crystal; space group; functional; volume [Å³/atom]
Cu2Si3B2S10; C222; r²SCAN; 18